Computed values

compound  symmetry  functional  remark  result
anticotunnite Li2O  -  r2SCAN meta-GGA  -  total magnetic moment 0.00 μB per formula unit
cubic perovskite BaFeO3  -  r2SCAN-L  -  magnetic moment 3.62 μB/formula unit
MnFePb2  P4/mmm, tetragonal  PBEsol+SOC  another spin order may be lower  net moment 6.30 μB/formula unit
MgCoRh2  Fm-3m, cubic  GGA-PBE  -  total spin moment 3.61 μB per formula unit
Hf2MnAs2  Cm  DFT-LDA  another spin order may be lower  total spin moment 2.09 μB per formula unit
Cr4AlN3  P63/mmc  r2SCAN meta-GGA  another spin order may be lower  M_tot per f.u. 10.40 μB
Ba2Mn2O5  Imma, orthorhombic  r2SCAN meta-GGA  the magnetic order is undecided  net moment per formula unit 8.00 μB
HgSn9Se18  C2/m, monoclinic  r2SCAN+rVV10  -  net moment per formula unit 0.00 μB
V6O13  C2/m  r2SCAN meta-GGA  -  total magnetic moment 4.00 μB per formula unit
2H-VS2  P63/mmc  SCAN  other calculations of this phase find no net moment  total spin moment per formula unit 0.99 μB
TiTa8  I4/mmm, tetragonal  r2SCAN meta-GGA  the magnetic order is undecided  M_tot per f.u. 0.00 μB
DyH2  Fm-3m  r2SCAN meta-GGA  4f moments left out  total magnetic moment 0.00 μB/formula unit